Computed values

Within r²SCAN, Ga₄AgCu (P4/mmm, tetragonal) is found to have a formation enthalpy of -0.02 eV/atom.
Within r²SCAN, PbLuCuSe3 (Cmcm) is found to have a formation enthalpy of -1.14 eV/atom.